compound; symmetry; method; result
K2CaCd2Te4; C2/m; PBEsol; "unit cell volume (18 atoms) 602.9 Å³; volume per atom 33.49 Å³"
CuAg2; Fmmm; PBEsol; unit cell volume (Z = 12) 536.3 Å³
Co2K2O3; P21/c; PBE+U; "unit cell volume 214.3 Å³; number of formula units Z 2"
ZnPt2Fe; P4/mmm; PBEsol; unit cell volume (4 atoms) 54.80 Å³
LiZnF3; R3c; r²SCAN; unit cell volume (hexagonal axes, 30 atoms) 305.7 Å³
BaNdON; P21/c; PBE; unit cell volume (Z = 4) 359.2 Å³
Rb2As2Cl3F5; P1; r²SCAN; unit cell volume (Z = 1) 306.7 Å³
InSmBa2Se5; Cmc21; revTPSS; "unit cell volume 1090 Å³; number of formula units Z 4; volume per atom 30.29 Å³"
ZrTl3K3O8; R-3m; r²SCAN; "unit cell volume (hexagonal axes) 743.0 Å³; number of formula units Z 3"
NiIn2; I4/mcm; r2SCAN+rVV10; "unit cell volume (Z = 4) 217.7 Å³; volume per atom 18.14 Å³"
NbTaAl2Ba4O12; I4/mmm; PBE; "unit cell volume 525.7 Å³; number of formula units Z 2"
CoCu4Sn7; Cmm2; PBEsol; unit cell volume (Z = 2) 456.5 Å³
AgPtMo2; Pmm2; PBEsol; "unit cell volume 60.96 Å³; number of atoms in the cell 4"
GeSi5; C2/m; r²SCAN; "unit cell volume (24 atoms) 493.3 Å³; volume per atom 20.55 Å³"
chalcopyrite silver gallium disulfide; -; HSE06; unit cell volume (Z = 4) 347.3 Å³
CaSn2Te3; Immm; LDA; "unit cell volume 369.2 Å³; number of atoms in the cell 12"
AuKCl2; C2/m; GAM; unit cell volume (Z = 2) 302.9 Å³
ordered Rb0.5K0.5HCl2; I422; LDA; unit cell volume (16 atoms) 361.3 Å³
tetragonal VIr; -; MACE-MPA-0 (machine-learned potential); "unit cell volume 27.64 Å³; number of formula units Z 1"
VNbN2; Pmm2; PBEsol; "unit cell volume 38.19 Å³; number of atoms in the cell 4"
cubic barium metastannate; Pm-3m; PBEsol; unit cell volume (5 atoms) 70.19 Å³
Li2H4TeO6; P1; r2SCAN+rVV10; "unit cell volume 106.9 Å³; number of atoms in the cell 13"
Ti2WSiC4; P3m1; r²SCAN; unit cell volume (Z = 1) 98.65 Å³
MoWNbTa; P4mm; HSE06; "unit cell volume 66.28 Å³; number of formula units Z 1"
AsSeBr; P21/m; BEEF-vdW; "unit cell volume (6 atoms) 179.9 Å³; volume per atom 29.98 Å³"
Ni2Na4Rb2O5; Pnnm; r2SCAN+rVV10; unit cell volume (Z = 2) 405.9 Å³
BeCdS2; Pna21; HSE06; "unit cell volume 305.0 Å³; number of formula units Z 4"
zircon-type lanthanum orthovanadate; -; r²SCAN; unit cell volume (Z = 4) 364.7 Å³
CuAg7; Fm-3m; PBEsol; "unit cell volume (32 atoms) 513.5 Å³; volume per atom 16.05 Å³"
InB4NSb4; R3m; PBEsol; unit cell volume (hexagonal axes, 30 atoms) 526.7 Å³
Al2ZnMgSb2Te2; P21; r²SCAN; "unit cell volume 484.3 Å³; number of formula units Z 2"
Mg2TeO5; Cmcm; r2SCAN+D3(BJ)-ATM; "unit cell volume 386.6 Å³; number of atoms in the cell 32"